DFT results

We ran r2SCAN-L on MgLaAgPb2 [I-4m2] and found that its unit-cell volume (10 atoms) is 273.6 Å³.

We ran r2SCAN meta-GGA on Th4NpS10 [I4/m, No. 87] and found that its unit-cell volume (30 atoms) is 733.5 Å³ and its volume per atom is 24.45 Å³.

We ran r2SCAN meta-GGA on Ta2Si3 [C2/m, No. 12] and found that its unit-cell volume is 149.7 Å³, its number of atoms in the cell is 10 and its volume per atom is 14.97 Å³.

We ran PET-OMat-S (machine-learned potential) on Na4Br3I [I-42m, No. 121] and found that its unit-cell volume is 617.8 Å³ and its number of atoms in the cell is 16.

When MgPtGe [Pnma, No. 62] is calculated with r2SCAN meta-GGA, the unit-cell volume (12 atoms) is 204.0 Å³.

We ran DFT (PBE) on Cd3SeTe2 [P3m1, No. 156] and found that its unit-cell volume (Z = 1) is 204.1 Å³.

We ran r2SCAN+rVV10 on Tl2HgBe2F8 [R-3m] and found that its unit-cell volume (hexagonal axes, Z = 3) is 538.2 Å³.

We ran PET-MAD-S 1.6 (machine-learned potential) on MgCdZn3S5 [R3m] and found that its unit-cell volume (hexagonal axes) is 638.6 Å³ and its number of formula units Z is 3.

When Y3Ni2Au2 [P-1, No. 2] is calculated with DFT (PBEsol), the unit-cell volume (Z = 1) is 142.7 Å³ and the volume per atom is 20.39 Å³.

When Pb2ZnO2Cl2 [C2/m] is calculated with rev-vdW-DF2, the unit-cell volume (Z = 2) is 282.3 Å³.

We ran r2SCAN0 on A15 Nb3Sn and found that its unit-cell volume is 147.0 Å³, its number of atoms in the cell is 8 and its volume per atom is 18.38 Å³.

We ran DFT (PBEsol) on Ba2Pd4Zn3Ga [P-4m2, No. 115] and found that its unit-cell volume (Z = 1) is 203.9 Å³.

When MoAg2Cu [I4/mmm, No. 139] is calculated with HSE06 hybrid DFT, the unit-cell volume (Z = 2) is 124.2 Å³.

We ran r2SCAN meta-GGA on K6InO4 [P63mc] and found that its unit-cell volume is 468.6 Å³, its number of formula units Z is 2 and its volume per atom is 21.30 Å³.

We ran DFT (PBEsol) on Pb4SnS2Se3 [R-3m, No. 166] and found that its unit-cell volume (hexagonal axes) is 806.6 Å³, its number of atoms in the cell is 30 and its volume per atom is 26.89 Å³.

When Ag7Zr6F31 [R-3] is calculated with PBE0, the unit-cell volume (hexagonal axes, Z = 3) is 1686 Å³.

We ran MACE-MPA-0 (machine-learned potential) on SrNi3ZnAl [P2/m] and found that its unit-cell volume is 96.70 Å³ and its number of atoms in the cell is 6.

We ran r2SCAN+SOC on HfNb3V2N6 [P3m1, No. 156] and found that its unit-cell volume is 121.5 Å³ and its number of formula units Z is 1.

We ran HSE06 hybrid DFT on NbMo7 [Cmmm, No. 65] and found that its unit-cell volume is 250.7 Å³, its number of formula units Z is 2 and its volume per atom is 15.67 Å³.

When Ag5Cl3IBr [Imm2, No. 44] is calculated with PET-OMAD-S (machine-learned potential), the unit-cell volume (20 atoms) is 441.9 Å³ and the volume per atom is 22.10 Å³.

We ran rigid-ion Morse (force field) on BaSrZr2O6 [Pmm2, No. 25] (remark: doubtful) and found that its unit-cell volume is 145.8 Å³ and its number of formula units Z is 1.

When IrPtGe [P-62m, No. 189] is calculated with TM, the unit-cell volume is 134.5 Å³ and the number of atoms in the cell is 9.

We ran PET-OMAD-S (machine-learned potential) on Mg3In2Si3 [Immm, No. 71] and found that its unit-cell volume (16 atoms) is 311.1 Å³ and its volume per atom is 19.45 Å³.

When C18H14N2O4S [P-1, No. 2] is calculated with r2SCAN+rVV10, the unit-cell volume (78 atoms) is 763.6 Å³.